* Zr2TiCo3Cu6 (Cmcm, No. 63): PBEsol unit cell volume (48 atoms) 611.6 Å³